DFT results

| crystal | space group | theory | cell volume V [Å³] | number of atoms in the cell | volume per atom [Å³] |
|---|---|---|---|---|---|
| PtNi3Sn2Si2 | Pm | SevenNet-l3i5 (machine-learned potential) | 121.9 | 8 | 15.24 |